First-principles data

Calculations on niobium diarsenide (NbAs$_2$) (space group C2/m) with DFT (r2SCAN) yield a volume of the unit cell (12 atoms) of 218.3 Å³ and a volume per atom of 18.19 Å³.
With hybrid DFT (HSE06), we obtain for Rb$_2$Te$_3$ (space group Pnma) a volume of the unit cell (Z = 4) of 847.2 Å³ and a volume per atom of 42.36 Å³.